DFT results

Calculations on CaBr4 (P-1) with r2SCAN yield a unit-cell volume of 319.4 Å³ and a number of atoms in the cell of 10.

Calculations on Pt2AuCu3 (P4/mmm) with r2SCAN yield a unit-cell volume of 82.31 Å³, a number of formula units Z of 1 and a volume per atom of 13.72 Å³.

With vdW-DF3-opt2, we obtain for LiSeO3F (C2/m) a unit-cell volume (24 atoms) of 327.5 Å³ and a volume per atom of 13.65 Å³.

With r2SCAN, we obtain for Nd2Zr3N3 (P2/c) a unit-cell volume of 1390 Å³, a number of formula units Z of 10 and a volume per atom of 17.37 Å³.

Calculations on CdAl4SbP3Se (Pm) with PBEsol yield a unit-cell volume (20 atoms) of 466.7 Å³.

With PBE, we obtain for SiO2 (Ama2) a unit-cell volume (24 atoms) of 377.0 Å³.

Calculations on ordered NaBr0.2I0.8 (I4/mmm) with PBEsol yield a unit-cell volume (20 atoms) of 631.7 Å³.

With PET-OMat-S (machine-learned potential), we obtain for Pu2Pt2Ge (P4/mbm) (remark: not the ground state) a unit-cell volume (10 atoms) of 214.3 Å³.